We ran r²SCAN on intermetallic Mg2Pd5Al in Pbam, orthorhombic and found that its volume per atom is 15 Å^3/atom.
We ran r²SCAN with HSE06 band edges on Dy on Ag's site in Ag2GaAlO4 in P-3m1 (remark: further charges may be stable) and found that its ZPL for capture of a valence-band hole (initial charge state +1) is 1.99 eV, its relaxation energy E_rel (hole capture, initial charge +1) is 0.27 eV, its average vibrational quantum for hole capture by a center of charge +1 is 76 meV, its lower limit of the Huang-Rhys parameter for hole capture at q = +1 is 3.6, its classical hole capture barrier (q = +1) is 2.71 eV and its emission maximum assuming radiative hole capture by a center of charge +1 is 1.71 eV.
When ZnAlAsS in R3m, rhombohedral is calculated with MACE-MPA-0 (machine-learned potential), the lowest zone-centre optic mode frequency (negative when imaginary) is 77.49 1/cm.
We ran r²SCAN+rVV10 on C17H17O5P in P21, monoclinic and found that its b-axis hole effective mass is 2.5 m₀ and its m*h (11° off [101]) is 11 m₀.
We ran r²SCAN-L on Cd_Ag in intermetallic YRhAuAg in Pmmm, orthorhombic (1 out of 8) and found that its N(E) within ~0.4 eV of EF is 0.329 states/eV per atom.
When CaY2S4 (calcium yttrium sulfide) in Pnma, orthorhombic is calculated with r²SCAN, the volume per atom is 24 Å^3/atom.
We ran r²SCAN on intermetallic Ca2LaPt2 in P21/m, monoclinic and found that its bare conduction-electron plasma energy Ep is 2.48 eV, its minimum Drude plasma frequency over polarization directions is 2.16 eV, its energy of the lowest plasmon mode is 10.16 eV, its −ε′/ε″ (633 nm) is 0.28, its solar absorptivity of the opaque material is 48 % and its luminous transmittance of a 10 nm thick film is 42 %.
We ran HSE06 on Cs2KMoBr4F2 in I4/mmm, tetragonal and found that its mass density is 3.922 g/cm3, its mean NN distance is 2.668 Å, its unit cell dimension a is 8.345 Å, its lattice constant c is 9.223 Å, its average distance from Br to the nearest atom is 2.628 Å and its average distance from F to the nearest atom is 2.018 Å.